Simulation summary

r²SCAN predicts that Y2Cu2GeSi (P-6m2) has an average Bader volume per Y atom of 15.4 Å³, an average Bader volume per Cu atom of 17.2 Å³, an average Bader volume per Ge atom of 24.3 Å³ and an average Bader volume per Si atom of 23.8 Å³.
r²SCAN+rVV10 gives La3MgGaSe7 (P63) an average Bader volume per La atom of 21.7 Å³, an average Bader volume per Mg atom of 5.8 Å³, an average Bader volume per Ga atom of 13.5 Å³ and an average Bader volume per Se atom of 32.2 Å³.
r²SCAN predicts that Sc2GeP (Cmcm) has an average Bader volume per Sc atom of 11.2 Å³, an average Bader volume per Ge atom of 25.4 Å³ and an average Bader volume per P atom of 28.3 Å³.
r²SCAN+U predicts that MoSrO3 (P-1, no. 2) has an average Bader volume per Sr atom of 15.9 Å³, an average Bader volume per Mo atom of 10.2 Å³ and an average Bader volume per O atom of 12.7 Å³.
r²SCAN gives Zn3Nb3C (Fd-3m, no. 227) an average Bader volume per Nb atom of 14.8 Å³, an average Bader volume per Zn atom of 14.9 Å³ and an average Bader volume per C atom of 11.3 Å³.
r²SCAN+rVV10 gives C10H17N3O5 (P-1, no. 2) an average Bader volume per C atom of 8.4 Å³, an average Bader volume per H atom of 4.4 Å³, an average Bader volume per O atom of 17.3 Å³ and an average Bader volume per N atom of 13.9 Å³.
r²SCAN predicts that Co2CrScSb2 (Pmn2_1, no. 31) has an average Bader volume per Sc atom of 11.1 Å³, an average Bader volume per Cr atom of 12.7 Å³, an average Bader volume per Co atom of 15.5 Å³ and an average Bader volume per Sb atom of 26.0 Å³.
r²SCAN+rVV10 gives UDy3Rb3S8 (R-3m, no. 166) an average Bader volume per Rb atom of 27.9 Å³, an average Bader volume per Dy atom of 15.8 Å³, an average Bader volume per U atom of 19.5 Å³ and an average Bader volume per S atom of 33.1 Å³.